ZnPtPd (Cm) / r2SCAN / energy above the ground-state hull 14 meV atom⁻¹ / atomisation energy per atom 4.20 eV atom⁻¹ / D(E<sub>F</sub>) 0.47 per eV per atom / γ<sub>bare</sub> 3.33 mJ/(mol K²) / D<sub>calc</sub> 14.06 g/cm^3 / formation energy E<sub>f</sub> calculated with spin–orbit coupling (SOC) -0.439 eV atom⁻¹
ordered YIn<sub>0.5</sub>Ga<sub>4.5</sub> (P4/mmm) / r2SCAN / energy above the ground-state hull 129 meV atom⁻¹ / atomisation energy per atom 3.28 eV atom⁻¹ / D(E<sub>F</sub>) 0.43 per eV per atom / γ<sub>bare</sub> 6.06 mJ/(mol K²) / D<sub>calc</sub> 6.51 g/cm^3
InMnYSe<sub>3</sub> (P2<sub>1</sub>/m) / r2SCAN+rVV10 / isochoric heat capacity C<sub>V</sub> at T = 50 K 67.2 J/(mol K) / isochoric heat capacity C<sub>V</sub> at T = 100 K 112.2 J/(mol K) / isochoric heat capacity C<sub>V</sub> at T = 200 K 138.0 J/(mol K) / isochoric heat capacity C<sub>V</sub> at T = 298 K 144.0 J/(mol K) / isochoric heat capacity C<sub>V</sub> at T = 600 K 148.2 J/(mol K) / isochoric heat capacity C<sub>V</sub> at T = 1000 K 149.4 J/(mol K)
Ga<sub>2</sub>PdPtSc<sub>2</sub> (P-6m2) / PBEsol+DMFT / coefficient of the T-linear term in the electronic heat capacity 5.958 mJ/(mol K²)
Ir3RhCo4 (R3m), (11-20) surface, 4.0 Å film / PBEsol+DMFT / coefficient of the T-linear term in the electronic heat capacity 158.56 mJ/(mol K²)
ScSbSe3 (P21/m) / r2SCAN+rVV10 / S<sub>vib</sub>(50 K) 24.5 J/(mol K) / S<sub>vib</sub>(100 K) 71.5 J/(mol K) / S<sub>vib</sub>(200 K) 142.5 J/(mol K) / S<sub>vib</sub>(298 K) 189.0 J/(mol K) / S<sub>vib</sub>(600 K) 274.0 J/(mol K) / S<sub>vib</sub>(1000 K) 337.5 J/(mol K)
Au<sub>5</sub>Ba<sub>12</sub>O<sub>2</sub> (C2/m) / r2SCAN / energy above the ground-state hull 73 meV atom⁻¹ / atomisation energy per atom 3.44 eV atom⁻¹ / D(E<sub>F</sub>) 0.73 per eV per atom / γ<sub>bare</sub> 32.9 mJ/(mol K²) / D<sub>calc</sub> 5.72 g/cm^3 / formation energy E<sub>f</sub> calculated with spin–orbit coupling (SOC) -0.949 eV atom⁻¹
TiW (Cmme), (010) surface, 4.5 Å film / PBEsol+DMFT / coefficient of the T-linear term in the electronic heat capacity 11.544 mJ/(mol K²)
Co<sub>2</sub>Ir<sub>3</sub>Ru<sub>2</sub>(100) slab (C2/m), 4.3 Å film / PBEsol+DMFT / coefficient of the T-linear term in the electronic heat capacity 80.50 mJ/(mol K²)
CuGa<sub>2</sub>:Pd (1 Pd_Cu per 7 Cu sites) / r2SCAN / relative volume change upon formation from the pure elements -8.40 % / formation energy (E<sub>form</sub>) -0.1326 eV/atom / reaction energy for formation from competing phases 0.0007 eV/atom
GaInO<sub>3</sub> (R-3) / r2SCAN / S<sub>vib</sub>(50 K) 5.0 J/(mol K) / S<sub>vib</sub>(100 K) 20.5 J/(mol K) / S<sub>vib</sub>(200 K) 59.5 J/(mol K) / S<sub>vib</sub>(298 K) 94.0 J/(mol K) / S<sub>vib</sub>(600 K) 169.0 J/(mol K) / S<sub>vib</sub>(1000 K) 230.0 J/(mol K)
Al<sub>6</sub>RhAgW<sub>4</sub> (P-3m1) / PBEsol+DMFT / coefficient of the T-linear term in the electronic heat capacity 12.01 mJ/(mol K²)
SrNi4P2 (Cmmm) / r2SCAN / energy above the ground-state hull 72 meV atom⁻¹ / atomisation energy per atom 4.52 eV atom⁻¹ / D(E<sub>F</sub>) 0.80 per eV per atom / γ<sub>bare</sub> 13.23 mJ/(mol K²) / D<sub>calc</sub> 6.11 g/cm^3
ordered SnSe<sub>1.5</sub>S<sub>0.5</sub> (Pm) / r2SCAN+rVV10 / S<sub>vib</sub>(50 K) 14.4 J/(mol K) / S<sub>vib</sub>(100 K) 39.9 J/(mol K) / S<sub>vib</sub>(200 K) 81.0 J/(mol K) / S<sub>vib</sub>(298 K) 108.3 J/(mol K) / S<sub>vib</sub>(600 K) 159.3 J/(mol K) / S<sub>vib</sub>(1000 K) 197.1 J/(mol K)
SnMg<sub>2</sub>Sc (P4/mmm) / r2SCAN / energy above the ground-state hull 0.0 meV atom⁻¹ / atomisation energy per atom 3.08 eV atom⁻¹ / D(E<sub>F</sub>) 0.35 per eV per atom / γ<sub>bare</sub> 3.28 mJ/(mol K²) / D<sub>calc</sub> 4.07 g/cm^3 / formation energy E<sub>f</sub> calculated with spin–orbit coupling (SOC) -0.404 eV atom⁻¹
GaNi<sub>9</sub>Hf<sub>2</sub> (P4/mmm) / r2SCAN / energy above the ground-state hull 10 meV atom⁻¹ / atomisation energy per atom 5.20 eV atom⁻¹ / D(E<sub>F</sub>) 0.39 per eV per atom / γ<sub>bare</sub> 11.0 mJ/(mol K²) / D<sub>calc</sub> 10.95 g/cm^3 / formation energy E<sub>f</sub> calculated with spin–orbit coupling (SOC) -0.421 eV atom⁻¹
Au<sub>3</sub>In<sub>2</sub>:Zn (6 Zn_Au per 12 Au sites) / r2SCAN (remark: it fails the test of stability) / relative volume change upon formation from the pure elements 7.20 % / formation energy (E<sub>form</sub>) -0.162 eV/atom / reaction energy for formation from competing phases 0.097 eV/atom
fluorite-type NiSi<sub>2</sub>, +4.5% shear strain between [110] and [001] / PBEsol+DMFT / coefficient of the T-linear term in the electronic heat capacity 2.172 mJ/(mol K²)
BiCoYLa<sub>2</sub> (P4/mmm) / r2SCAN+rVV10 / energy above the ground-state hull 91 meV atom⁻¹ / atomisation energy per atom 4.57 eV atom⁻¹ / D(E<sub>F</sub>) 0.77 per eV per atom / γ<sub>bare</sub> 9.05 mJ/(mol K²) / D<sub>calc</sub> 7.44 g/cm^3 / formation energy E<sub>f</sub> calculated with spin–orbit coupling (SOC) -0.487 eV atom⁻¹
MnCrAs<sub>2</sub> (P-3m1) / r2SCAN / energy above the ground-state hull 8 meV atom⁻¹ / atomisation energy per atom 3.54 eV atom⁻¹ / D(E<sub>F</sub>) 0.35 per eV per atom / γ<sub>bare</sub> 3.32 mJ/(mol K²) / D<sub>calc</sub> 6.13 g/cm^3
CoB (I41/amd) / PBEsol+DMFT / coefficient of the T-linear term in the electronic heat capacity 4.208 mJ/(mol K²) [measured: CoB (Pnma): Sommerfeld coefficient 0.66 mJ/(mol K²)]
Cr<sub>5</sub>BaS<sub>8</sub> (C2/m) / r2SCAN / energy above the ground-state hull 23 meV atom⁻¹ / atomisation energy per atom 4.31 eV atom⁻¹ / D(E<sub>F</sub>) 0.55 per eV per atom / γ<sub>bare</sub> 18.2 mJ/(mol K²) / D<sub>calc</sub> 4.20 g/cm^3
La5ScMg4 (P4/mmm) / r2SCAN / energy above the ground-state hull 26 meV atom⁻¹ / atomisation energy per atom 3.13 eV atom⁻¹ / D(E<sub>F</sub>) 0.99 per eV per atom / γ<sub>bare</sub> 23.3 mJ/(mol K²) / D<sub>calc</sub> 4.40 g/cm^3
MgBa<sub>2</sub>B<sub>6</sub>O<sub>12</sub> (R-3) / r2SCAN / S<sub>vib</sub>(50 K) 25 J/(mol K) / S<sub>vib</sub>(100 K) 92 J/(mol K) / S<sub>vib</sub>(200 K) 225 J/(mol K) / S<sub>vib</sub>(298 K) 334 J/(mol K) / S<sub>vib</sub>(600 K) 594 J/(mol K) / S<sub>vib</sub>(1000 K) 827 J/(mol K)